DFT results

According to PBEsol, WGe2 (tungsten digermanide) (space group I4/mmm, #139) (under biaxial strain of +3.6% in the (001) plane) has a mean density of states in a window of roughly ±0.2 eV centred on E_F of 0.255 states/eV per atom, an average Fermi velocity of 4.016 10⁵ m/s, a strain energy per atom of 47.12 meV atom⁻¹ and an average in-plane normal stress (+ tensile, − compressive) of 13.23 GPa.